First-principles data

r²SCAN run on CsF8LiU (I-4) finished: convex hull distance ΔE_hull = 42 meV per atom, cohesive energy = 4.73 eV per atom, density ρ = 4.50 g cm⁻³, formation energy per atom including spin-orbit coupling = -3.411 eV per atom
r²SCAN run on Ga2K3O12P3 (Pna21) finished: convex hull distance ΔE_hull = 0.0 meV per atom, cohesive energy = 5.02 eV per atom, density ρ = 2.88 g cm⁻³
r2SCAN+rVV10 run on AgAs2AuCs4 (C2/m) finished: convex hull distance ΔE_hull = 0.0 meV per atom, cohesive energy = 2.59 eV per atom, density ρ = 5.80 g cm⁻³, formation energy per atom including spin-orbit coupling = -0.559 eV per atom
r2SCAN+rVV10 run on Cs2ScTe4Y (P2/m) finished: convex hull distance ΔE_hull = 9 meV per atom, cohesive energy = 4.09 eV per atom, density ρ = 5.08 g cm⁻³, formation energy per atom including spin-orbit coupling = -1.563 eV per atom
r²SCAN run on C3MnN3Rb (P21/c) finished: convex hull distance ΔE_hull = 114 meV per atom, cohesive energy = 5.36 eV per atom, density ρ = 2.71 g cm⁻³
r²SCAN run on AlBiCo2Nb2 (I-42d) finished: convex hull distance ΔE_hull = 144 meV per atom, cohesive energy = 4.88 eV per atom, density ρ = 8.75 g cm⁻³, formation energy per atom including spin-orbit coupling = -0.158 eV per atom
r2SCAN+rVV10 run on C8H7NO3 (Pc) finished: convex hull distance ΔE_hull = 175 meV per atom, cohesive energy = 5.18 eV per atom, density ρ = 1.61 g cm⁻³
r²SCAN run on CeThS4 (P4/mmm) finished: convex hull distance ΔE_hull = 28 meV per atom, cohesive energy = 5.79 eV per atom, density ρ = 5.72 g cm⁻³, formation energy per atom including spin-orbit coupling = -2.165 eV per atom
r²SCAN run on Am2(CN2)Cl2 (C2/m) finished: convex hull distance ΔE_hull = 0.0 meV per atom, cohesive energy = 5.04 eV per atom, density ρ = 6.95 g cm⁻³, formation energy per atom including spin-orbit coupling = -1.507 eV per atom
r²SCAN run on Ba2F9FrZn2 (R3m) finished: convex hull distance ΔE_hull = 30 meV per atom, density ρ = 6.14 g cm⁻³, formation energy per atom including spin-orbit coupling = -3.312 eV per atom
r2SCAN+U run on Mg9Fe3Al8Si12O48 (P1) finished: convex hull distance ΔE_hull = 16 meV per atom, density ρ = 3.76 g cm⁻³
r2SCAN+U run on apatite-type Ba5FMn3O12 finished: convex hull distance ΔE_hull = 0.0 meV per atom, density ρ = 4.81 g cm⁻³